Computed values

| Crystal | Symmetry | Theory | Result |
|---|---|---|---|
| TiAl2 | P6_222 | GGA-PBEsol | unit cell volume 148.4 Å³; number of atoms in the cell 9; volume per atom 16.49 Å³ |
| CaZnPb | P6_3mc | PET-OMAD-S (machine-learned potential) | cell volume 144.7 Å³; number of atoms in the cell 6 |
| TaPd4 | I4/m | GGA-PBEsol | unit cell volume (Z = 2) 149.0 Å³ |
| Zr4TiGe3 | I4/mcm | r²SCAN | unit cell volume 601.9 Å³; number of atoms in the cell 32; volume per atom 18.81 Å³ |
| Ni6ScO8 | Fm-3m | r²SCAN | conventional cell volume 694.2 Å³; number of atoms in the cell 60 |
| HfSnO4 | P-4m2 | GGA-PBE | unit cell volume (Z = 1) 69.93 Å³ |
| Li3Sb (lithium antimonide) | Fm-3m | TM | volume of the unit cell 267.7 Å³; number of atoms in the cell 16 |
| NaMn3O6 | C2/m | r2SCAN+U | cell volume V 247.4 Å³; number of formula units Z 2; volume per atom 12.37 Å³ |